DFT-r2SCAN run on CaGdON [P4/mmm] finished: electron DOS effective mass = 0.12 mₑ, effective conduction band density of states (300 K) = 1e+18 cm⁻³, energy separation to the next conduction band of the same spin = 2.73 eV, energy offset to the CBM of the other spin channel = 0.66 eV, effective mass of holes = 0.21 mₑ, hole density-of-states effective mass = 0.40 mₑ
r²SCAN+rVV10 run on BaCuBi [P-6m2, no. 187] finished: calculated energy gap = 0.00 eV
r²SCAN+rVV10 run on Ge37In13Se50 glass (remark: a learned potential made the glass) finished: density (d) = 5.113 g/cm^3, Young's modulus = 33.288 GPa, average coordination number = 3.263, average bond length = 2.578 Å, energy of formation from the elements = -0.232 eV/atom
vdW-DF2 run on CsRbSnI6 [P4/nmm, no. 129] finished: mean atomic volume = 48.0 Å3/atom